Simulation summary

K2CoPt2S4 (C2/m); r2SCAN shifted to the HSE06 gap; calculated absorption edge offset above E_g 0.26 eV; absorption threshold for vertical transitions at α = 10 μm⁻¹ 2.31 eV; direct optical absorption coefficient α at λ = 589 nm 0.00 per μm; ideal solar cell efficiency for a 0.5 μm thick absorber with direct absorption only 16.4 %
hexagonal La2Au3Ga6 (#189); r2SCAN; bare plasma frequency ω_pl 3.24 eV; root-mean-square Fermi velocity 4.11 ×10⁵ m/s; ρλ 23.1 ×10⁻¹⁶ Ω m²; smallest principal plasma frequency 2.87 eV; Drude plasma energy (maximum over directions) 3.87 eV; resistivity scaling figure of merit ρλ for the best axis 14.5 ×10⁻¹⁶ Ω m²
triclinic FeS6F2 (#2); r2SCAN+rVV10; E(VB) − E(VB−1) in the spin channel of the valence-band maximum 0.30 eV
orthorhombic CsKLiBr3 (#63); HSE06; calculated bandgap 5.64 eV
tetragonal CeMnGe (#129); r2SCAN; orbital-resolved DOS at E_F for Ce 5d (eV⁻¹ per Ce atom) 0.31; orbital-resolved DOS at E_F for Ce 4f (eV⁻¹ per Ce atom) 0.27; orbital-resolved DOS at E_F for Mn 3d (eV⁻¹ per Mn atom) 0.23; orbital-resolved DOS at E_F for Ge 4s (eV⁻¹ per Ge atom) 0.004; orbital-resolved DOS at E_F for Ge 4p (eV⁻¹ per Ge atom) 0.054
trigonal EuSnSbO6 (#149); HSE06; calculated bandgap 3.30 eV
tetragonal Ca4ZnCoSi4O14 (#81); r2SCAN+U; energy above hull (E_hull) 11 meV atom⁻¹; ρ_calc 3.37 g/cm^3
β-trilithium tantalate (#15); r2SCAN; magnetic moment 0.00 μ_B/atom
tetragonal CaIn2Sb (#119); r2SCAN+rVV10; Sb 5p electron count per atom (filled states) 3.6; band center ε_5p − E_F of occupied Sb states -2.60 eV
delafossite CuRhO2 (#166), calculated at 600 K; r2SCAN; κ_L,a 31 W/(m·K); κ_ph ∥ b 31 W/(m·K); lattice thermal conductivity κ_l in the c direction 31 W/(m·K)
trigonal KNaYb2Se4 (#164), (2,2) superlattice; revTPSS (remark: 4f levels left out); calculated bandgap 2.03 eV
triclinic CuFeCr2O7 (#1); r2SCAN; average on-site plus induced spin moment μ_s per Cu 0.75 μ_B; average on-site plus induced spin moment μ_s per Fe 4.59 μ_B
Ag2HgSnS4 (I-42m), +0.5% uniaxial strain along [001]; PBEsol; elastic strain energy 0.049 meV atom⁻¹; uniaxial stress (tension positive) 0.133 GPa
monoclinic ordered BBr0.5I2.5 (#6), pressurized to 2 GPa; HSE06+D3; a-axis lattice constant 6.651 Å; cell parameter along the b axis 6.829 Å; cell parameter along the c axis 6.685 Å; ρ_calc 4.634 g/cm^3; mean NN distance 2.048 Å; smallest first-neighbour distance of bromine 1.891 Å
Rb2SrSnTe4 (I-42m); PET-MAD-S 1.6 (machine-learned potential); lowest optical phonon frequency at Γ (imaginary shown as negative) 45.32 1/cm
KSbS2 (C2/c); r2SCAN+rVV10 shifted to the HSE06 gap; calculated absorption edge offset above E_g 0.19 eV; absorption threshold for vertical transitions at α = 10 μm⁻¹ 2.98 eV; direct optical absorption coefficient α at λ = 589 nm 0.00 per μm; ideal solar cell efficiency for a 0.5 μm thick absorber with direct absorption only 13.7 %
trigonal Fe5Si (#164); r2SCAN; interband contribution to ε_2 at 3 eV 14; interband contribution to ε_2 at 5 eV 6.4
monoclinic Na3YbBr6 (#5); r2SCAN+rVV10 shifted to the HSE06 gap; refractive index n_b at 589 nm 1.81; refractive index (589 nm, nearly ⊥ bc plane) 1.82; index of refraction at 589 nm for light polarized 8° from the c-axis 1.87
orthorhombic rubidium cadmium trichloride (#62), oxygen substituting for chlorine (O_Cl), multiplicity 4, Wyckoff letter c, fractional position 0.47, 0.25, 0.1; r2SCAN+rVV10 with HSE06 band edges; zero-phonon line (ZPL) for electron capture at q = 0 2.98 eV; Franck–Condon shift for electron capture at charge 0 1.27 eV; average phonon energy for electron capture in charge state 0 23 meV; lower limit on the Huang–Rhys factor for electron capture by a center of charge 0 54.9; classical electron capture barrier for charge state 0 0.58 eV; luminescence band maximum for radiative capture of an electron by the defect with charge 0 1.71 eV
hexagonal HfTaB4 (#191); PBEsol; electron-phonon resistivity at 300 K 5.8 micro-ohm cm
CuFe2H2As2O10 (P-1); r2SCAN+U; formation energy per atom -1.33 eV per atom
ZrMoZn4 (F-43m); r2SCAN; formation energy per atom -0.23 eV per atom
monoclinic Na3Ca2PaSe6 (#12); r2SCAN+rVV10; principal component of the electric field gradient at the calcium site 0.54 ×10²¹ V/m²; Ca quadrupolar asymmetry parameter η_Q 0.12; magnitude of e²qQ/h at the Ca site 0.530 MHz; highest-frequency Ca NQR line 0.113 MHz; principal component of the electric field gradient at the protactinium site 2.99 ×10²¹ V/m²; Pa quadrupolar asymmetry parameter η_Q 0.90
tetragonal ordered Mg0.25Hg0.75Se(1 1 0) slab (#121), top layer Hg2Se2, then MgHgSe2, from the bulk band edges; r2SCAN+rVV10; VBM depth below vacuum 5.88 eV